Au7Na11Pt2 (Cm) by r²SCAN -> calculated density 8.05 g/cm³, cohesive energy per atom 2.67 eV atom⁻¹, density of states at the Fermi level 0.254 per eV per atom